| Formula | Symmetry | System | Method | Remark | Substitutional energy [eV] |
|---|---|---|---|---|---|
| Mg4STe3 | No. 31 | O-for-S substitution, 1/4 substitution | SevenNet-l3i5 (machine-learned potential) | - | -1.48 |
| Zr4Bi2Sb | No. 122 | Cd-for-Sb substitution, 1/4 substitution | GGA-PBEsol | - | 1.65 |
| Ti5Ta3C4 | No. 8 | B-for-C substitution (next to 2 Ta and 4 Ti), 1/8 substitution | r²SCAN | - | 1.01 |
| 3R β-CuCNS | R3m | Se substituting for S, 1 in 8 | HSE | - | 0.41 |
| LiBC4N4 | P-43m | Ge substituting for B, 1 in 4 | AM05 | doubtful: it includes the strain energy of another functional's geometry | 4.78 |
| In4Ga3As7 | No. 8 | Hg-for-In substitution (site 3 of 4), 1/12 substitution | DFT-LDA | doubtful: it includes the strain energy of another functional's geometry | 1.00 |
| rutile germanium(IV) oxide | - | Sn-for-Ge substitution, 1/16 substitution | HSE | doubtful: it includes the strain energy of another functional's geometry | 0.66 |
| zinc blende beryllium selenide | - | Si-for-Be substitution, 1/27 substitution | MACE-MPA-0 (machine-learned potential) | - | 2.86 |
| RuSn2 | No. 140 | Y-for-Ru substitution, 1/8 substitution | MACE-MPA-0 (machine-learned potential) | - | -0.06 |
| Hg3SeTe2 | No. 156 | I-for-Te substitution (site 3 of 4), 1/16 substitution | r2SCAN+D3(BJ)-ATM | - | -0.29 |
| La4Pt | I4/m | Zn substituting for Pt, 1 in 5 | SOGGA | - | 1.36 |
| MnPd9Au2 | No. 123 | Cd-for-Au substitution, 1/8 substitution | r2SCAN+rVV10 | doubtful: it includes the strain energy of another functional's geometry | -0.98 |